Calculated properties

formula & space group & method & heat capacity at constant volume (50 K) [J/(mol K)] & heat capacity at constant volume (100 K) [J/(mol K)] & heat capacity at constant volume (200 K) [J/(mol K)] & heat capacity at constant volume (298 K) [J/(mol K)] & heat capacity at constant volume (600 K) [J/(mol K)] & heat capacity at constant volume (1000 K) [J/(mol K)] \\
\hline
Hf$_2$ZrS$_6$ & C2/m & r2SCAN+rVV10 & 48.6 & 110.7 & 180.0 & 202.5 & 218.7 & 222.3 \\
Li$_3$GdP$_2$ & P$\bar{3}$m1 & r²SCAN & 21.0 & 60.0 & 108.0 & 127.8 & 143.4 & 147.6 \\
CaP$_2$S$_6$ & C2/c & r²SCAN & 51.3 & 106.2 & 164.7 & 190.8 & 214.2 & 220.5 \\
C$_4$H$_{14}$Al$_2$N$_2$O$_{10}$P$_2$ & P2$_1$/c & r2SCAN+rVV10 & 48 & 119 & 241 & 340 & 544 & 673 \\
Cs$_2$SeBr$_4$Cl$_2$ & I4/mmm & r2SCAN+rVV10 & 122.4 & 180.9 & 210.6 & 217.8 & 223.2 & 224.1 \\
Cs$_3$As$_2$Cl$_9$ & P$\bar{3}$m1 & r2SCAN+rVV10 & 165 & 263 & 321 & 336 & 346 & 349 \\
CuAuSn & I4/mmm & r²SCAN & 40.2 & 61.5 & 70.8 & 72.9 & 74.4 & 74.7 \\
Nb$_4$B$_3$C$_2$ & Cmcm & r²SCAN & 13.5 & 53.1 & 116.1 & 156.6 & 202.5 & 216.0 \\
PdSnS & Pca21 & r²SCAN & 18.9 & 43.8 & 63.9 & 69.3 & 73.5 & 74.4 \\
BaAu2S2 & I41/amd & r2SCAN+rVV10 & 61.5 & 85.5 & 108.5 & 116.5 & 122.5 & 124.0 \\
TlTeF$_5$ & Pnma & r2SCAN+rVV10 & 60.2 & 94.5 & 134.4 & 152.6 & 168.0 & 172.2 \\
LiNbO$_2$ (lithium niobite) & R3m & r²SCAN & 3.6 & 19.2 & 54.8 & 74.0 & 92.0 & 96.8 \\
TcH$_3$C$_2$O$_2$Cl$_2$ & P$\bar{1}$ & r2SCAN+rVV10 & 33 & 71 & 114 & 139 & 183 & 211 \\
AlVMoO$_7$ & Pnma & r²SCAN & 25 & 69 & 136 & 174 & 222 & 238 \\
ZnIr$_2$Te$_4$ & Fd$\bar{3}$m & r2SCAN+rVV10 & 56.7 & 121.8 & 158.2 & 167.3 & 172.9 & 173.6 \\
Bi2Ge3Se6 & R3m & r2SCAN+rVV10 & 132 & 218 & 257 & 266 & 273 & 274 \\
Ag2MnSnTe4 & I-42m & r2SCAN+rVV10 & 102.4 & 159.2 & 188.0 & 193.6 & 198.4 & 199.2 \\
CsSbO2 & C2/c & r²SCAN & 35.2 & 53.6 & 74.4 & 84.8 & 95.2 & 98.0 \\
Sc2(CN2)3 & R-3c & r²SCAN & 22 & 69 & 138 & 175 & 223 & 249 \\
GdNbO$_4$ (gadolinium orthoniobate) & C2/c & r²SCAN & 18.6 & 50.4 & 92.4 & 114.6 & 138.6 & 145.2 \\
MoMn$_2$P$_{12}$ & C2/c & r²SCAN & 16 & 98 & 238 & 300 & 354 & 366 \\
ordered AlAs$_{0.5}$P$_{0.5}$ & I$\bar{4}$2d & r²SCAN & 7.4 & 19.4 & 35.6 & 42.4 & 47.8 & 49.2 \\
Ce$_2$N$_2$Se & P$\bar{3}$m1 & r²SCAN & 26.0 & 61.5 & 95.0 & 108.5 & 120.0 & 123.0 \\
AgWSbO$_6$ & P$\bar{3}$1c & r²SCAN & 43.2 & 79.2 & 135.0 & 169.2 & 207.0 & 217.8 \\